First-principles data

Al2CuRu (Cmmm, orthorhombic) was studied in r2SCAN, where its unit cell volume equals 209.0 Å³ and its number of formula units Z equals 4. Within r2SCAN+U, BeMn3O4 (I-42m) is found to have a unit cell volume (Z = 2) of 179.7 Å³. Within r2SCAN+rVV10, BiSnCs (Imm2, orthorhombic) is found to have a volume of the conventional unit cell of 501.4 Å³, a number of formula units Z of 4 and a volume per atom of 41.78 Å³. CdCuAgGeS4 (I-4, tetragonal) was studied in HSE06+D3, where its unit cell volume (Z = 2) equals 330.7 Å³. Within SevenNet-l3i5+D3(BJ) (machine-learned potential), AlGaInTe3 (Cm, monoclinic) is found to have a cell volume V (24 atoms) of 749.6 Å³. Pd4AuDy (F-43m, cubic) was studied in PBEsol, where its unit cell volume (Z = 4) equals 405.7 Å³. Sn3In5Ni3Sb (Amm2, orthorhombic) was studied in PET-OMat-S (machine-learned potential), where its cell volume V (24 atoms) equals 552.4 Å³. Within PBE, Ga4Al3InO12 (R3) is found to have a cell volume (hexagonal axes) of 593.7 Å³ and a number of formula units Z of 3. Within r2SCAN, In2Zr (Cmmm, orthorhombic) is found to have a cell volume of 266.2 Å³ and a number of formula units Z of 4. Rb2SeCl6 (Fm-3m) was studied in r2SCAN+rVV10, where its conventional cell volume (36 atoms) equals 976.7 Å³. Within r2SCAN+rVV10, C6H10N3O11P2Tb (C2/c, monoclinic) is found to have a cell volume of 1357 Å³, a number of formula units Z of 4 and a volume per atom of 10.28 Å³. PbNaRbTe2 (I-4m2, tetragonal) was studied in HSEsol, where its unit cell volume equals 388.2 Å³ and its number of formula units Z equals 2. Within r2SCAN, PbSnW6 (Pm-3, cubic) is found to have a unit cell volume of 136.3 Å³ and a number of formula units Z of 1. MoWN2 (C2/c, monoclinic) was studied in PBE (remark: doubtful: the cells may differ in a second way, such as a distortion that only some of them made, so their differences needn't come from the stated change), where its unit cell volume equals 324.2 Å³, its number of formula units Z equals 8 and its volume per atom equals 10.13 Å³. Within OFR2, PbNbMg2 (C2/m, monoclinic) is found to have a conventional cell volume (Z = 2) of 159.3 Å³. Within r2SCAN, Hf4N5 (I4/m, tetragonal) is found to have a unit cell volume (Z = 2) of 225.9 Å³. Within r2SCAN, ordered GaAs0.5Sb0.5 (R-3m, rhombohedral) is found to have a unit cell volume (hexagonal axes) of 255.0 Å³ and a number of atoms in the cell of 12. C34H42N6NiS4 (P-1) was studied in r2SCAN+rVV10 (remark: doubtful: the cell isn't fully relaxed), where its unit cell volume equals 867.7 Å³ and its number of formula units Z equals 1. MnSrCs2I2Br4 (I4/mmm, tetragonal) was studied in r2SCAN+rVV10, where its cell volume equals 767.6 Å³ and its number of formula units Z equals 2. Cu3Co2 (R-3m, rhombohedral) was studied in HSE06, where its volume of the unit cell (hexagonal axes, Z = 3) equals 178.6 Å³. indium(II) sulfide (P6_3/mmc, hexagonal) was studied in LDA, where its volume of the unit cell (Z = 4) equals 199.9 Å³ and its volume per atom equals 24.98 Å³. Within r2SCANh, Bi2FeGaO6 (R3) is found to have a unit cell volume (hexagonal axes) of 368.7 Å³ and a number of formula units Z of 3. Within r2SCAN, Be2Nb3TaB2 (Pmm2, orthorhombic) is found to have a unit cell volume of 97.92 Å³ and a number of formula units Z of 1. Within PBE, GaZr2 (I4/mcm, tetragonal) is found to have a unit cell volume of 245.4 Å³, a number of atoms in the cell of 12 and a volume per atom of 20.45 Å³. Within r2SCAN, monoclinic silicon monoarsenide (C2/m, monoclinic) is found to have a cell volume V of 579.4 Å³ and a number of formula units Z of 12. ordered Al0.5Sc0.5N (P3m1, trigonal) was studied in MACE-MPA-0 (machine-learned potential), where its volume of the conventional unit cell (12 atoms) equals 120.3 Å³. Pt5Ge (C2/m, monoclinic) was studied in r2SCAN, where its volume of the unit cell equals 184.2 Å³ and its number of formula units Z equals 2. Zr2Rh2Ag (P4/mbm) was studied in r2SCAN, where its cell volume V (Z = 2) equals 181.4 Å³. Within rev-vdW-DF2, WZrS3Se (Pm, monoclinic) is found to have a cell volume V of 121.0 Å³ and a number of atoms in the cell of 6. Within SevenNet-l3i5 (machine-learned potential), Hf2LaRbO6 (P4/mmm, tetragonal) is found to have a unit cell volume (Z = 1) of 142.0 Å³. Cu3SrBaO5 (Amm2, orthorhombic) was studied in HSE06, where its cell volume V (Z = 2) equals 282.5 Å³. Sr2MgMoO6 (I4/m) was studied in PBE, where its volume of the unit cell (20 atoms) equals 254.8 Å³.